Computed values

With r²SCAN, we obtain for Ti$_2$Ni$_3$Pd$_3$ [C222] an average distance between Ni and its 12 nearest neighbours of 2.650 Å.